First-principles data

With r²SCAN+rVV10, we obtain for Ag<sub>2</sub>GaAlSe<sub>4</sub> (I-4) a formation energy of -0.61 eV/atom.
With DFT-r2SCAN, we obtain for SrMoO<sub>3</sub> (C2/m) a formation energy of -2.62 eV/atom. Experimentally, SrMoO3 (Pm-3m) has a formation enthalpy of -306 kcal/mol (298 K).
Calculations on Zr<sub>2</sub>Ti<sub>2</sub>BiSb (I4mm) with DFT-PBEsol yield a formation energy of -0.53 eV/atom.
With DFT-r2SCAN, we obtain for W<sub>2</sub>MoMn<sub>3</sub>B<sub>4</sub> (Amm2) a formation energy of -0.42 eV/atom.
With r²SCAN+rVV10, we obtain for In<sub>3</sub>Se<sub>4</sub> (R-3m) a formation energy of -0.66 eV/atom.
Calculations on Au<sub>6</sub>AgPd (Cmmm) with DFT-HSE06 yield a formation energy of -0.08 eV/atom.
Calculations on Ga<sub>2</sub>Sc<sub>2</sub>Se<sub>3</sub>Te<sub>3</sub> (P2/m) with HSE06+D3(BJ) yield a formation energy of -1.05 eV/atom.
Calculations on TiTa (Pmmn) with r²SCAN+SOC (remark: doubtful: it includes the strain energy of another functional's geometry) yield a formation energy of 0.07 eV/atom.
With PET-OMat-S (machine-learned potential), we obtain for Hf2NiCu3AlGa (P3m1) (3 + 3 superlattice) a formation energy of -0.39 eV/atom.
With DFT-PBEsol, we obtain for HfZr2NbN4 (P3m1) a formation energy of -1.71 eV/atom.
Calculations on zinc-blende CdTe (F-43m) with HSE06+D3 yield a formation energy of -0.47 eV/atom. Measurements on it find a formation enthalpy of -0.52 eV/atom (β).
With DFT-r2SCAN, we obtain for TbAgSn (P63mc) a formation energy of -0.68 eV/atom.
Calculations on CsIn<sub>2</sub>NpCl<sub>6</sub> (R3) with r²SCAN+U yield a formation energy of -1.78 eV/atom.
Calculations on Mo<sub>2</sub>SiO<sub>5</sub> (P6<sub>3</sub>/mmc) with DFT-r2SCAN yield a formation energy of -1.90 eV/atom.
Calculations on Sc<sub>2</sub>Ti<sub>2</sub>O<sub>7</sub> (C2/m) with HSEsol yield a formation energy of -3.53 eV/atom.
With r²SCAN+U, we obtain for Co<sub>3</sub>FeF<sub>12</sub> (P-1) a formation energy of -2.24 eV/atom.
Calculations on GaB2As3 (Imm2) with DFT-HSE06 yield a formation energy of -0.11 eV/atom.
With DFT-r2SCAN, we obtain for Cd<sub>3</sub>HgS<sub>2</sub>Te<sub>2</sub> (P3m1) a formation energy of -0.53 eV/atom.
Calculations on PtCoCu<sub>2</sub>Al<sub>6</sub> (P3m1) with DFT (LDA) (remark: doubtful: it includes the strain energy of another functional's geometry) yield a formation energy of -0.52 eV/atom.
Calculations on Cd4HgSTe4 (R3m) with PBEsol+D3(BJ) (remark: doubtful: it includes the strain energy of another functional's geometry) yield a formation energy of -0.26 eV/atom.
Calculations on CaBi<sub>3</sub>O<sub>6</sub> (R-3) with DFT-r2SCAN yield a formation energy of -1.56 eV/atom.
With DFT-r2SCAN, we obtain for Y2Ni16Zn (R3m) a formation energy of -0.19 eV/atom.
With DFT-HSE06, we obtain for Hg<sub>2</sub>GeSiP<sub>4</sub> (I-4) a formation energy of -0.08 eV/atom.
Calculations on SrMg<sub>2</sub>Zn<sub>4</sub> (I4/mmm) with DFT-r2SCAN yield a formation energy of -0.20 eV/atom.
With DFT-r2SCAN, we obtain for CuIn<sub>2</sub>S<sub>4</sub> (Fd-3m) a formation energy of -0.58 eV/atom.
With DFT-r2SCAN, we obtain for Rb<sub>2</sub>Te (P6<sub>3</sub>/mmc) a formation energy of -1.18 eV/atom.
Calculations on MnBr2 (P-3m1) with DFT-r2SCAN yield a formation energy of -1.24 eV/atom. Measurements on it find a formation enthalpy of -92 kcal/mol (298 K, from Mn(s) and liquid Br2, evaluated from literature data).
With DFT-r2SCAN, we obtain for CsKTeO<sub>3</sub> (P-3m1) a formation energy of -1.64 eV/atom.
With DFT-r2SCAN, we obtain for Sr2Pd3GaSn4 (P-4m2) a formation energy of -0.67 eV/atom.
With DFT-HSE06, we obtain for Nb<sub>5</sub>RuCN<sub>5</sub> (P3m1) (remark: doubtful: it includes the strain energy of another functional's geometry) a formation energy of -0.68 eV/atom.
Calculations on U<sub>2</sub>O<sub>3</sub>Br<sub>4</sub> (C2/m) with r²SCAN+rVV10 yield a formation energy of -2.40 eV/atom.
With DFT-PBEsol, we obtain for C1b MnNiSb a formation energy of -0.13 eV/atom.